Computed values

Q: What does PBE give for Ta2CN (P3m1)?
A: The unit cell volume (4 atoms) is 54.55 Å³ and the volume per atom is 13.64 Å³.

Task: estimate the PET-OMat-S (machine-learned potential) result for MnCoNi2 (Pmm2).
Answer: conventional cell volume (12 atoms) 134.4 Å³

Task: estimate the r2SCAN+rVV10 result for C16H15NO2S (P-1).
Answer: cell volume V 644.0 Å³ and number of formula units Z 2

Task: estimate the r2SCAN+rVV10 result for C7H7ClN2 (P-1).
Answer: volume of the conventional unit cell 345.1 Å³, number of formula units Z 2 and volume per atom 10.15 Å³

Q: What does r2SCAN+rVV10 give for PdCrSe3 (P3)?
A: The volume of the conventional unit cell (Z = 4) is 403.0 Å³.

Q: What does PBEsol give for ordered Zr0.5Ti0.5O2 (P-4m2)?
A: The unit-cell volume is 62.42 Å³ and the number of atoms in the cell is 6.

Task: estimate the r2SCAN result for ZrInSn2 (P4/mmm).
Answer: unit cell volume (Z = 1) 94.88 Å³

Task: estimate the r2SCAN result for PaBeAl3C4 (Cm).
Answer: cell volume V 205.0 Å³ and number of atoms in the cell 18

Q: What does r2SCAN+rVV10 give for Ag2RuO2F4 (C2/m)?
A: The volume of the conventional unit cell (18 atoms) is 244.8 Å³.

Task: estimate the HSE06+D3 result for SbGaSe2Te (Pm).
Answer: unit-cell volume (Z = 2) 282.3 Å³

Task: estimate the r2SCAN result for Sc2CoSiGe (C2/m).
Answer: unit cell volume 326.7 Å³ and number of formula units Z 4

Q: What does r2SCAN, at 300 K with vibrations give for chalcopyrite ZnSiP2 (I-42d)?
A: The unit cell volume is 305.0 Å³ and the number of formula units Z is 4.

Task: estimate the r2SCAN result for CaLaGa3S7 (P2_1).
Answer: cell volume V (Z = 2) 575.0 Å³

Task: estimate the r2SCAN result for MgRe2N4 (Cmm2).
Answer: cell volume V 304.4 Å³ and number of atoms in the cell 28

Q: What does r2SCAN give for LiMnIrSb (F-43m)?
A: The unit cell volume (16 atoms) is 246.2 Å³ and the volume per atom is 15.39 Å³.

Q: What does PBE+D3(BJ) give for InGaSeTe (P-6m2)?
A: The cell volume is 238.1 Å³, the number of formula units Z is 2 and the volume per atom is 29.76 Å³.